| Crystal | Symmetry | Theory | Shear modulus [GPa] | Young's modulus [GPa] |
|---|---|---|---|---|
| Mg4VO5 | I4/m | r2SCAN+U+rVV10 | 131 | 315 |